Calculated properties

* Cu deposited on Rh(100) at 440 K and 0.5 ML/s: VASP (PBE) diffusion barrier on the terrace 0.561 eV, migration barrier over a descending step 0.402 eV, log10 island density (cm^-2) 12.16, exposed seed fraction at a nominal coverage of 1 ML 7.97 %, share of atoms swapped into the seed layer 0.0 %